Calculated properties

## AgAuSn4Bi6 in P1
HISS results
conventional cell volume (12 atoms): 438.5 Å³

## orthorhombic ordered GaAs₀.₂Sb₀.₈ in Imm2, orthorhombic
MACE-MPA-0 (machine-learned potential) results
unit cell volume: 571.3 Å³
number of atoms in the cell: 20
volume per atom: 28.56 Å³

## orthorhombic ordered Ga₀.₅Al₀.₅As₀.₅Sb₀.₅ in I2₁2₁2₁, orthorhombic
DFT-r2SCAN results
conventional cell volume (16 atoms): 413.4 Å³

## V5MoSi2 in P-4m2
DFT-PBEsol results
cell volume (8 atoms): 102.9 Å³

## Cs2LiIrC6N6 in Fm-3m
MACE-MPA-0 (machine-learned potential) results
conventional cell volume (Z = 4): 1267 Å³

## monoclinic Cs4 Ge1 S6 Si1 in Cm, monoclinic
DFT-HSE06 results
unit cell volume: 840.3 Å³
number of formula units Z: 2

## orthorhombic Al2 In2 N1 P3 in Pmm2, orthorhombic
PET-OMat-S (machine-learned potential) results
cell volume (8 atoms): 163.2 Å³

## tetragonal Co1 Cu2 O2 S2 Sr2 in I4/mmm, tetragonal
vdW-DF results
unit cell volume (Z = 2): 301.8 Å³
volume per atom: 16.77 Å³

## cubic Co2 Nb1 Pt1 in Fm3̄m, cubic
DFT-r2SCAN results
volume of the unit cell (16 atoms): 222.5 Å³

## orthorhombic Ge3 Pd4 Pt2 in Amm2, orthorhombic
r²SCAN+SOC results
conventional cell volume: 274.2 Å³
number of atoms in the cell: 18

## Ti4Pt2C3 in P-3m1
DFT-r2SCAN results
unit cell volume: 109.0 Å³
number of atoms in the cell: 9

## MoGeSi in P4/mmm
DFT-r2SCAN results
volume of the unit cell: 85.12 Å³
number of formula units Z: 2
volume per atom: 14.19 Å³

## orthorhombic Ca1 Cu1 Mn2 O12 Tc4 in Immm, orthorhombic
r²SCAN+U results
unit-cell volume (Z = 2): 436.8 Å³

## orthorhombic Ag2 In1 in Pnma, orthorhombic
MACE-MPA-0 (machine-learned potential) results
volume of the unit cell (Z = 4): 234.5 Å³

## tetragonal Ge3 La1 Ni1 in I4mm, tetragonal
r²SCAN+rVV10 results
unit cell volume: 185.7 Å³
number of atoms in the cell: 10
volume per atom: 18.57 Å³

## SmReCo in Imma
DFT-r2SCAN results
volume of the unit cell: 213.2 Å³
number of formula units Z: 4

## rhombohedral F6 Ga1 In2 Na1 in R3̄m, rhombohedral
PET-MAD-S 1.6 (machine-learned potential) results
conventional cell volume (hexagonal axes): 446.1 Å³
number of formula units Z: 3

## HfF4 in P42/m
DFT-r2SCAN results
unit cell volume: 475.2 Å³
number of atoms in the cell: 40

## orthorhombic N8 Ru1 Ti15 in Imm2, orthorhombic
DFT-r2SCAN results
volume of the conventional unit cell (Z = 2): 585.1 Å³
volume per atom: 12.19 Å³

## tetragonal ordered Sr₀.₅Ca₀.₅RuO₃ in P4/mmm, tetragonal
vdW-DF-cx results
remark: doubtful
unit cell volume: 119.8 Å³
number of atoms in the cell: 10
volume per atom: 11.98 Å³

## hexagonal Al2 S1 Se1 in P6₃mc, hexagonal
DFT (LDA) results
unit-cell volume: 179.2 Å³
number of formula units Z: 2
volume per atom: 22.40 Å³

## KB3O5 in P21/c
PET-MAD (a learned potential that was trained on r²SCAN), at its own relaxed structure and not DFT's results
volume of the unit cell: 1300 Å³
number of formula units Z: 12
volume per atom: 12.04 Å³

## hexagonal B6 Mo2 Y1 in P6/mmm, hexagonal
DFT-PBEsol results
volume of the conventional unit cell (Z = 1): 85.04 Å³

## tetragonal Ag2 Al1 Cu1 in P4mm, tetragonal
DFT-r2SCAN results
volume of the conventional unit cell: 60.51 Å³
number of formula units Z: 1